First-principles data

Task: estimate the DFT (r2SCAN) result for tetragonal InPt3Pd12 in P4/mmm.
Answer: minimum Pd–Pd interatomic distance 2.76 Å, minimum palladium–platinum bond distance d_min 2.76 Å and minimum palladium–indium bond distance d_min 2.78 Å

Task: estimate the r²SCAN+rVV10 result for triclinic C14H15N3O4 in P-1.
Answer: minimum hydrogen–oxygen bond distance d_min 0.98 Å, minimum hydrogen–nitrogen bond distance d_min 1.03 Å, minimum carbon–hydrogen bond distance d_min 1.08 Å, minimum carbon–oxygen bond distance d_min 1.24 Å, minimum carbon–nitrogen bond distance d_min 1.30 Å and minimum C–C interatomic distance 1.37 Å

Q: What does DFT (r2SCAN) give for trigonal CdNd6Si2S14 in P3?
A: The minimum silicon–sulfur bond distance d_min is 2.09 Å, the minimum cadmium–sulfur bond distance d_min is 2.68 Å and the minimum neodymium–sulfur bond distance d_min is 2.86 Å.

Q: What does DFT (r2SCAN) give for CaNi5 in P6/mmm?
A: The minimum Ni–Ni interatomic distance is 2.40 Å and the minimum calcium–nickel bond distance d_min is 2.82 Å.

Task: estimate the r²SCAN+U result for Ca2CrVO6 in P21/c.
Answer: minimum vanadium–oxygen bond distance d_min 1.87 Å, minimum chromium–oxygen bond distance d_min 1.96 Å and minimum calcium–oxygen bond distance d_min 2.34 Å

Q: What does r²SCAN+U give for monoclinic Na3CoCO7P in P21?
A: The minimum carbon–oxygen bond distance d_min is 1.28 Å, the minimum phosphorus–oxygen bond distance d_min is 1.53 Å, the minimum cobalt–oxygen bond distance d_min is 2.03 Å and the minimum sodium–oxygen bond distance d_min is 2.28 Å.

Task: estimate the r²SCAN+rVV10 result for monoclinic AcNd2Rb3Se6 in C2/m.
Answer: minimum neodymium–selenium bond distance d_min 2.99 Å, minimum actinium–selenium bond distance d_min 3.10 Å and minimum rubidium–selenium bond distance d_min 3.39 Å

Q: What does DFT (r2SCAN) give for MgIrAgZn in F-43m?
A: The minimum iridium–zinc bond distance d_min is 2.69 Å and the minimum magnesium–silver bond distance d_min is 2.69 Å.